triclinic Cd3Sb2O6 (P-1), (01-1) surface; r²SCAN; surface formation energy 0.30 J m-2
AuCd-type MoPt, at 300 K; r²SCAN; median speed of the phonons responsible for heat conduction along the hardest heat-flow direction 1.7 km/s; median heat-carrier lifetime in the least thermally conductive direction 16 ps